formula  space group  theory  ratio of upper to lower edge frequency of the lowest phonon band gap (PBEsol, 1 if no gap)  harmonic ZPVE at the GGA-PBEsol level [meV atom⁻¹]  harmonic lattice entropy at 298 K from PBEsol phonons [J/(mol K)]  PBEsol harmonic phonon heat capacity C$_V$ at 298 K [J/(mol K)]
tetragonal UPS  P4/nmm, tetragonal  PBEsol, harmonic  1.19  37.8  90.3  68.1